DFT results

Within r2SCAN shifted to the HSE06 gap, PbMgTeO6 [P-31c] is found to have a calculated absorption edge offset above E_g of 0.23 eV, a direct absorption onset at α = 10 μm⁻¹ of 3.70 eV, an absorption coefficient at 589 nm from direct transitions of 1.9 per μm and an ideal solar cell efficiency η (thickness L = 0.5 μm, direct absorption) of 19.8 %.
Pt₃Ca₂O₈ [C2/m, No. 12] was studied in r²SCAN, where its vibrational free energy at 50 K equals 70 meV per atom, its vibrational free energy at 100 K equals 68 meV per atom, its vibrational free energy at 200 K equals 60 meV per atom, its vibrational free energy at 298 K equals 44 meV per atom, its vibrational free energy at 600 K equals -38 meV per atom and its vibrational free energy at 1000 K equals -202 meV per atom.
VSn2I6 [C2/m] was studied in rVV10, where its ΔE_f equals -0.8 eV atom⁻¹.
Within r2SCAN+rVV10, SnBi₂Se₄ [R3̄m, No. 166] is found to have a mean Bi Bader volume of 24.5 Å^3, a mean Sn Bader volume of 23.1 Å^3 and a mean Se Bader volume of 31.7 Å^3.
xenotime-type holmium arsenate was studied in r²SCAN, where its highest phonon frequency ω_max equals 948 1/cm, its ω_LO,max at Γ equals 940 1/cm, its average phonon frequency equals 392 1/cm, its Debye temperature Θ_D based on the mean phonon frequency ⟨ω⟩ equals 752 K, its largest gap in the vibrational density of states (VDOS) equals 259 1/cm and its zero-point vibrational energy equals 72.9 meV per atom.
DyHg3 [P63/mmc] was studied in r²SCAN, where its V/N equals 23 Å³ per atom.
Within r²SCAN, AuPdCaSr [F4̄3m, No. 216] is found to have a reflectivity for light of wavelength 450 nm of 53 %, a reflectivity for light of wavelength 550 nm of 61 %, a reflectivity for light of wavelength 633 nm of 62 % and a reflectivity for light of wavelength 650 nm of 61 %.
Na2Co2B12O21 [C2/c] was studied in r2SCAN+U shifted to the HSE06 gap, where its direct absorption onset at α = 1 μm⁻¹ equals 5.09 eV, its calculated absorption edge offset above E_g equals 0.23 eV, its direct absorption onset at α = 10 μm⁻¹ equals 8.17 eV, its absorption coefficient at 589 nm from direct transitions equals 0.00 per μm and its ideal solar cell efficiency η (thickness L = 0.5 μm, direct absorption) equals 0.0 %.
spinel zinc gallate [Fd3̄m, No. 227] (biaxial ε_∥ = +1.5%, (001) plane) was studied in HSE, where its calculated band gap E_g equals 4.2 eV.
cubic GaSb(111)B with a trigonal BaMg₂P₂(0001) overlayer, fit 2 was studied in r2SCAN+rVV10, where its work of interfacial separation equals 1.17 J m⁻², its shortest film–substrate distance equals 2.41 Å and its interfacial dipole shift equals -1.52 eV.
Al₂NiCo₂ [R3m, No. 160] was studied in PET-OMat-S (machine-learned potential), where its K_0 equals 158 GPa.
amorphous Y55Hf20Zr20Si5 oxide was studied in r2SCAN+rVV10 (remark: a learned potential made the glass; this method failed its lab check; its conductivities tend to be low), where its Allen-Feldman thermal conductivity at 300 K equals 0.885 W/m·K and its thermal diffusivity at 300 K equals 0.370 mm²/s.
TiAl3-type Pt₃V (biaxial ε_∥ = +2%, (100) plane) was studied in HSE, where its frequency of the lowest Γ-point optical mode (negative values denote imaginary frequencies) equals 68.61 1/cm.
FeScF6 [R-3] was studied in r2SCAN+U, where its net magnetic moment μ equals 0.0 μB/atom.
Within r2SCAN+rVV10 with HSE06 band edges, I222 Ag2BaSnSe4(010) on R-3m KHoS2(0001) (remark: 4f levels left out) is found to have a VBO (Ag₂BaSnSe₄ relative to KHoS₂) of -0.696 eV and a CBO (Ag₂BaSnSe₄ relative to KHoS₂) of -3.00 eV.
Y4RhBi [P21/m] was studied in r²SCAN, where its bulk resistivity times mean free path along the axis where the product is largest equals 42.2 ×10⁻¹⁶ Ω m² and its spin polarization P of the electric current equals -1 %.
Within r²SCAN, GaPd₃La₂As₄ [P4̄m2, No. 115] is found to have a PDOS(E_F) of lanthanum 5d orbitals per eV per atom of La of 0.31, a PDOS(E_F) of lanthanum 4f orbitals per eV per atom of La of 0.16, a PDOS(E_F) of palladium 4d orbitals per eV per atom of Pd of 0.38, a PDOS(E_F) of gallium 4s orbitals per eV per atom of Ga of 0.13, a PDOS(E_F) of gallium 4p orbitals per eV per atom of Ga of 0.18 and a PDOS(E_F) of arsenic 4s orbitals per eV per atom of As of 0.060.
Within r²SCAN, SnHfBa₄O₈ [Cmmm, No. 65] is found to have an electron band mass of 0.54 m_0.
Within r2SCAN+rVV10, CdRb₂CsCl₅ [I4/mcm, No. 140] is found to have an electron band mass of 0.57 m_0.
NbW5 [C2/m] was studied in r²SCAN, where its average distance between W and its 8 nearest neighbours equals 2.757 Å.
The (102) surface of Cu2ZnGeTe4 [I-42m] was studied in r2SCAN+rVV10, where its surface formation energy equals 0.5 J m⁻².
trigonal barium disilicide (+5.4% [0001]/[11̄00] shear strain) was studied in GGA-PBEsol, where its frequency of the lowest Γ-point optical mode (negative values denote imaginary frequencies) equals 120.3 1/cm, its λ_e-ph equals 0.444 and its electronic mean free path ℓ at 300 K equals 7.374 nm.
Within r²SCAN, WZn₂MgO₆ [R3, No. 146] is found to have an electric field gradient (EFG) V_zz at magnesium nuclei of 0.27 ×10²¹ V/m², an asymmetry parameter of the electric field gradient at Mg of 0.00, a modulus of the magnesium nuclear quadrupole coupling e²Qq/h of 1.28 MHz, a frequency of the uppermost Mg NQR line of 0.384 MHz, an electric field gradient (EFG) V_zz at tungsten nuclei of 0.54 ×10²¹ V/m² and an asymmetry parameter of the electric field gradient at W of 0.00.
Within GGA-PBEsol, the (100) surface of ZnLiRbO₂ [C2/m, No. 12] (14.3 Å thick layer) is found to have a surface formation energy of 0.6 J m⁻².